{"compound": "CO2-III", "space_group": "Cmce, No. 64", "method": "HSE06+D3", "remark": "doubtful: two programs disagree under rVV10", "unit cell volume (12 atoms) [Å³]": 182.0, "volume per atom [Å³]": 15.17}
{"compound": "La2NiSb", "space_group": "Pnma, No. 62", "method": "DFT (r2SCAN)", "unit cell volume [Å³]": 446.0, "number of formula units Z": 4}
{"compound": "Cr3GeN", "space_group": "P-42_1m, No. 113", "method": "DFT (PBE)", "unit cell volume [Å³]": 113.4, "number of atoms in the cell": 10}
{"compound": "Be5Co", "space_group": "F-43m, No. 216", "method": "DFT (LDA)", "unit cell volume (24 atoms) [Å³]": 184.2}